First-principles data

Crystal & Symmetry & Functional & Result \\
\hline
Ba2NI & R-3m, No. 166 & SevenNet-0 (machine-learned potential) & unit cell volume (hexagonal axes) 388.8 Å³; number of formula units Z 3 \\
NaScPb2O6 & R3, No. 146 & SevenNet-l3i5+D3(BJ) (machine-learned potential) & unit cell volume (hexagonal axes, Z = 3) 403.1 Å³ \\
Sc2AuIn & P4/mmm & r2SCAN & unit cell volume (Z = 1) 83.85 Å³; volume per atom 20.96 Å³ \\
BaLa2Au & P4mm & PBEsol & unit-cell volume (Z = 1) 134.2 Å³; volume per atom 33.56 Å³ \\